Calculated properties

compound & symmetry & system & method & remark & result & lab value \\
\hline
ZnAlON & Pmc21 & (0 1 2) surface & r2SCAN & may be polar & surface energy per unit area 1.91 J/m2 & - \\
KGaTe2 & I213 & - & HSE06 & - & magnetic moment per atom 0.00 μB/atom & - \\
SrCa3Ni & Pmn21 & - & r2SCAN+rVV10 & - & ρλ along the worst axis 46.8 ×10⁻¹⁶ Ω m² & - \\
KNaAl2Sb8 & Pm & - & r2SCAN+rVV10 & - & E_f -0.24 eV atom⁻¹ & - \\
L12 HfPt3 & - & -1.5% biaxial strain parallel to (001) & LDA & - & min. optical phonon freq. at Γ (imag. as negative) 116.8 1/cm & - \\
YBO3 & Cmcm & - & r2SCAN & - & me*[001] 1.3 mₑ; electron mass parallel to the b-axis 1.7 mₑ; electron effective mass along the a axis 10 mₑ & - \\
Mg5Al2 & C2/m & - & r2SCAN & - & principal EFG component Vzz at the Al site 0.69 ×10²¹ V/m²; asymmetry parameter of the electric field gradient at Al 0.43; absolute value of the nuclear quadrupole coupling constant of aluminum 2.45 MHz; highest pure quadrupole resonance frequency of aluminum 0.710 MHz & - \\
Ag3TaS4 & P-43m & S vacancy & DD-RSH-CAM & - & (+/0) CTL above the VBM 0.14 eV; donor ionization energy (+/0) 3.58 eV; acceptor ionization energy (0/-) 3.32 eV; (0/-) CTL below the CBM 0.40 eV & - \\
NiIrO4 & Cmmm & - & r2SCAN & - & E_f -0.96 eV atom⁻¹ & - \\
Li2Sc2IrPdSn2 & P-4m2 & - & r2SCAN & - & ħω_p 3.12 eV; Fermi velocity vF (rms) 3.94 ×10⁵ m/s; resistivity–mean free path product (ρλ) 21.2 ×10⁻¹⁶ Ω m²; lowest free-carrier plasma energy 2.84 eV; maximum plasma frequency 3.25 eV; figure of merit ρλ along the optimal transport axis 19.3 ×10⁻¹⁶ Ω m² & - \\
Pt6SnGe & P4/mmm & - & r2SCAN & - & average Bader volume of Pt 16.8 Å³; average Bader volume of Sn 13.4 Å³; average Bader volume of Ge 12.0 Å³ & - \\
chalcopyrite CuGaTe2 & I-42d & - & r2SCAN & - & E_f -0.35 eV atom⁻¹ & formation enthalpy -168.2 kJ/mol \\